First-principles data

PET-OMat-S (machine-learned potential) predicts that HgCd₃O₄ (space group #47) has a unit cell volume of 112.3 Å³, a number of formula units Z of 1 and a volume per atom of 14.04 Å³.
r2SCAN meta-GGA gives Mg₅Pd (space group #189) a unit cell volume of 116.6 Å³ and a number of formula units Z of 1.
SCAN+rVV10 predicts that NaBaAs (space group #216) has a unit cell volume of 410.2 Å³ and a number of formula units Z of 4.
r2SCAN+rVV10 gives Ga₂GeTe (space group #122) a unit cell volume (Z = 4) of 418.4 Å³ and a volume per atom of 26.15 Å³.